w-BN, -1.6% biaxial strain parallel to (11-20) by PBE => electron effective mass 0.40 mₑ
half-Heusler HfPtGe, uniaxial strain ε = +2.4% along [001] by PBEsol => electron effective mass 1.02 mₑ